First-principles data

Compound, Symmetry, Case, Method, Remark, Result
PtTe(0001) covered by PtSn₂(111), -, -, r²SCAN+rVV10, -, work of separation 0.66 J/m^2; d_min (film–substrate) 2.96 angstrom; ΔΦ (film relative to the substrate) -0.45 eV
Y₆Sb₂AsSe₃, C2/m, -, r²SCAN+rVV10, -, R(450 nm) 30 %; R(550 nm) 25 %; R(633 nm) 20 %; R(650 nm) 19 %
GaTeCl, Pnnm, chlorine on the tellurium site, r²SCAN+rVV10 with HSE06 band edges, -, trap level E_t − E_v (-1/+1) 1.62 eV; trap depth E_c − E_t (-1/+1) 1.41 eV
FeRhIrPt, Pmmm, -, r2SCAN meta-GGA, -, largest on-site spin moment (sphere-integrated) 3.41 μ_B
Zn₄MnSe₄Te, I-4, -, DFT (PBEsol), -, total magnetic moment per atom 0.50 μ_B/atom
AlSnO(BO₃), Pnma, -, r2SCAN meta-GGA, -, number of 2p electrons per boron atom in filled states 1.1; centroid of the occupied B 2p PDOS (E_VBM = 0) -6.31 eV; number of 2p electrons per oxygen atom in filled states 5.0; centroid of the occupied O 2p PDOS (E_VBM = 0) -4.61 eV
Tl₂HfSe₃, P2₁/m, "2D slab, 1-layer slab", r2SCAN meta-GGA, -, CBM effective mass 0.55 m_e
LiLa₂CuO₂S₂, P-4m2, "neutral copper vacancy, simulation box of 32 atoms", DSH, -, calculated largest gap near E_F 3.693 eV; calculated energy separation between the highest filled and lowest empty states 0.000 eV
Ba₂ZrTe₂S₂, I4/mmm, 600 K, r²SCAN+rVV10, -, "κ-weighted median phonon group velocity for transport along the least conductive direction 1.7 km s⁻¹; median phonon lifetime (heat-carrying modes, minimum-κ direction) 7.9 ps"
(110)-oriented Ti₄Ru₅Sn surface, P4/mmm, 4.3 Å thick film, HISS, -, calculated energy band gap 0.00 eV
Ba₄CrNb₃O₁₂, Im-3m, -, r²SCAN+U, -, magnetization 0.043 T; spin polarization at the Fermi level -100 %
L12 Fe₃Ge, -, uniaxially strained by -2% along [111], SevenNet-0 (machine-learned potential), -, lowest zone-center optical phonon frequency (negative if imaginary) 67.97 cm⁻¹
CaPd₈, I4/mmm, -, r2SCAN meta-GGA, -, average Ca Bader charge 1.31 e; average Pd Bader charge -0.16 e
Sr₇Mg₁₆PtP₁₆, Cm, -, r²SCANh, -, calculated energy band gap 0.40 eV
GdCuW₂O₈, P-1, -, r²SCAN+U, the magnetic order is undecided, highest magnetic moment on any atom 6.87 μ_B; magnetization 0.54 T; energy of the lowest non-ferromagnetic order relative to the ferromagnetic state 0.0 meV per magnetic atom
V₅Al₂H₂, C2/m, -, r2SCAN meta-GGA, -, resistivity–mean free path product along the worst axis 51.6 ×10⁻¹⁶ Ω m²